| Formula | Symmetry | System | Theory | Remark | Result |
|---|---|---|---|---|---|
| a-HfLuOxNy (Hf:Lu = 83:17, O:N = 50:50) | - | - | r2SCAN+rVV10 | a learned potential made the glass; this method failed its lab check; its conductivities tend to be low | harmonic (Allen-Feldman) thermal conductivity at 100 K 0.423 W/(m K); harmonic (Allen-Feldman) thermal conductivity at 150 K 0.563 W/(m K); harmonic (Allen-Feldman) thermal conductivity at 200 K 0.671 W/(m K); harmonic (Allen-Feldman) thermal conductivity at 250 K 0.752 W/(m K); harmonic (Allen-Feldman) thermal conductivity at 400 K 0.884 W/(m K); harmonic (Allen-Feldman) thermal conductivity at 500 K 0.926 W/(m K) |
| monoclinic LiInPaSe3 | #11 | - | r2SCAN+rVV10 | - | calculated band gap E_g 0.64 eV |
| tetragonal CS2 (carbon disulfide) | #136 | 2 GPa | HSE06+D3 | - | calculated lowest direct bandgap 3.511 eV |
| orthorhombic Ti6AgIn5 | #65 | - | r²SCAN | - | antiferromagnetic-to-paramagnetic transition temperature 294 K; magnon bandwidth 444 meV; spin-wave velocity v_sw (maximum) 32 km/s |